{"formula": "Hf dissolved in Ag", "xc": "r2SCAN meta-GGA", "slope of the stacking-fault energy [mJ/m² per at.%]": 1.167, "stacking-fault energy of the pure metal [mJ/m²]": 18.212, "volume added per dissolved atom [Å³]": 3.389}